Calculated properties

With r2SCAN with spin–orbit coupling, we obtain for ordered Sr$_{0.25}$Ca$_{0.75}$O in Pm$\bar{3}$m a conduction-band spin-splitting coefficient α of 0.00 eV Å.